PBEsol+DMFT run on Zr3Mo2 (R-3m), on the lattice of Ti3Mo2 finished: Sommerfeld coefficient γ = 12.730 mJ/(mol K²)
PBEsol+DMFT run on HfN4TiZr2 (#47) finished: Sommerfeld coefficient γ = 7.424 mJ/(mol K²)
PBEsol+DMFT run on Mo4NbTi (#65) finished: Sommerfeld coefficient γ = 8.904 mJ/(mol K²)
PBEsol+DMFT run on Co4Pt3Ni (Immm), (010) surface, 3.7 Å film finished: Sommerfeld coefficient γ = 217.44 mJ/(mol K²)